| formula | symmetry | case | functional | remark | result |
|---|---|---|---|---|---|
| CsAgNpS3 | Cmcm | 300 K | r2SCAN+rVV10 | - | median speed of the phonons responsible for heat conduction along the hardest heat-flow direction 0.92 km/s; median heat-carrier lifetime in the least thermally conductive direction 19 ps |
| Sm5V2O12 | C2/m | - | r2SCAN+U | - | b-axis electron effective mass 0.96 m₀ |
| La3Pd4Ge4 | Immm | neutral La vacancy, site 4j at 0.5 0 0.35, La-rich | r2SCAN | - | formation energy E_f 4.3 eV |
| FeSbS | P2_1/c | arsenic substitutional on sulfur (AsS) | r2SCAN with HSE06 band edges | - | acceptor ionization energy (0/-) 0.60 eV; acceptor level (0/-) below Ec 0.71 eV |
| BaB2Se4 | Cccm | - | r2SCAN+rVV10 | - | hole mass along the b-axis 0.57 m₀; effective mass of holes in the c direction 0.82 m₀; a-axis hole effective mass 0.85 m₀ |
| LiHSe | Cc | +1.6% uniaxial strain along [001], other dimensions held | HSE06 | - | theoretical bandgap 3.9 eV |
| BiCuInSe4 | R-3m | - | r2SCAN+rVV10 | - | density ρ 6.70 g/cm³; E_compound − E_competing phases 22 meV/atom; energy of cohesion 3.32 eV atom⁻¹; N(EF) 0.14 per eV per atom |
| Sc4AgGa2In | R-3m | - | PBEsol | - | density of states N(E) averaged over approximately EF ± 0.2 eV 0.835 states/eV per atom |
| copper indium ditelluride | I-42d | vanadium substitutional on copper, optimal growth conditions for forming the defect | r2SCAN+rVV10 with HSE06 band edges | - | formation energy with the Fermi level at midgap 1.35 eV |
| Sc3B4S | P-6m2 | - | r2SCAN | - | formation energy -1.1 eV atom⁻¹ |
| Mo in place of Ti at the interface of C54-TiSi2(111) on Si(001) | - | 1.12×10¹⁴ per cm² | HSE06 | an idealized interface; the same calculation in r2SCAN failed its lab check | energy change on moving the dopant from bulk C54-phase TiSi2 to the interface -0.07 eV; change in n-type Schottky barrier height (doped − undoped) -0.03 eV |
| Mg3Rh5B2 | P4/mbm | - | r2SCAN | - | V/N 13 Å^3/atom |
| half-Heusler TbNiSb | - | holes | r2SCAN + SOC | The undoped crystal's own electrons and holes change the coefficient by 10 μV/K or more up to 10¹⁹ per cm³ at 600 K and up to 10²⁰ at 900 K, and the second set's often at heavier doping and lower temperature too. Those values hang on the gap, and on giving electrons and holes the same relaxation time. In the DFT code and without spin-orbit coupling, HSE06 gives these bands a gap of 0.47 eV | Seebeck coefficient α for a doping density of 1e+18/cm³ at 900 K 33 μV/K; Seebeck coefficient α for a doping density of 1e+19/cm³ at 900 K 121 μV/K; Seebeck coefficient α for a doping density of 1e+20/cm³ at 900 K 237 μV/K; Seebeck coefficient α for a doping density of 1e+21/cm³ at 900 K 100 μV/K |
| ordered Ga0.75Al0.25P | I-42m | phosphorus-on-aluminum antisite defect (PAl) | r2SCAN with HSE06 band edges | - | E_ZPL (electron capture, initial charge +2) 1.19 eV; relaxation energy E_rel (electron capture, initial charge +2) 0.27 eV; average phonon energy for electron capture in charge state +2 34 meV; lower bound on the HR factor for electron capture at charge +2 8.1; classical activation energy for non-radiative electron capture by a centre of charge +2 0.78 eV; emission peak energy for radiative electron capture in charge state +2 0.92 eV |
| (H3O)(HF)F | P2_1/c | - | r2SCAN+rVV10 | - | electron mass 6° off the ab-plane normal 0.54 m₀; b-axis electron effective mass 0.57 m₀; effective mass mn* for electrons 6° away from the a axis 0.58 m₀ |
| Na2ErWO4(PO4) | Ibca | - | r2SCAN | - | hole mass along the b-axis 8.4 m₀; a-axis hole effective mass 8.7 m₀; effective mass of holes in the c direction 28 m₀ |
| La4PTe3 | R-3m | - | r2SCAN+rVV10 | - | N(EF) with SOC 0.50 per eV per atom |
| C13H22O3 | P2_1 | - | r2SCAN+rVV10 | - | distance to the convex hull 107 meV/atom; energy of cohesion 4.50 eV atom⁻¹; density ρ 1.35 g/cm³ |
| Ag4AuZn3 | Pmm2 | - | r2SCAN | - | L* (CIELAB colour) 91; color coordinate a* -2; CIELAB yellow-blue coordinate b* 15; C*ab 15 |
| PaO2F | P3m1 | - | HSE06 | - | theoretical bandgap 4.8 eV |
| Lu2WO6 | P2_12_12_1 | magnesium substitutional on lutetium (MgLu), 4a site at (0.01, 0.1, 0.47) | r2SCAN with HSE06 band edges | - | photoluminescence linewidth at 300 K for recombination of a conduction-band electron with the defect in charge state 0 0.73 eV |
| ZrRh4Zn3 | R-3m | - | r2SCAN | - | EFG Vzz (Zr) -0.05 ×10²¹ V/m²; asymmetry parameter η of the Zr EFG tensor 0.00; Zr quadrupolar coupling constant CQ (absolute value) 0.193 MHz; highest-frequency Zr NQR line 0.058 MHz |
| Cu5Ag | Cmmm | - | r2SCAN | - | reflectivity (450 nm) 57 %; reflectivity (550 nm) 67 %; reflectivity (633 nm) 72 %; reflectivity (650 nm) 75 % |
| (11-20)-oriented Y3AlO6 surface | R-3 | outermost layer a half layer of O, subsurface Y and, on the other side, outermost layer a half layer of O, subsurface O and 2 Y | r2SCAN | - | mean surface energy γ 1.47 J/m2; energy of occupied surface states above the valence band maximum 1.06 eV; lowest empty surface level below the bottom of the conduction band 2.10 eV; mean tensile surface stress averaged over in-plane directions 1.0 N/m |